Calculated properties

## B2 ScCu (space group Pm-3m)
r²SCAN results
resistivity at 300 K: 22.5 μΩ cm

## Pd (space group Fm-3m), -1.2% uniaxial strain along [001]
r²SCAN results
resistivity at 300 K: 9.6 μΩ cm
experimental value: unstrained Pd (fcc, Fm-3m): resistivity 10.8 μΩ cm (273 K)

## RuO2 (space group P42/mnm), +1% uniaxial strain along [001], other dimensions held
GGA-PBEsol results
resistivity at 300 K: 37.6 μΩ cm
experimental value: unstrained RuO2 (P42/mnm): resistivity 50 μΩ cm

## Ag3Li2H (space group P-3m1)
GGA-PBEsol results
resistivity at 300 K: 4.5 μΩ cm